Computed values

GeRu2O5 [P2_1/c]
functional: r²SCAN
magnetic moment: 0.00 μB per formula unit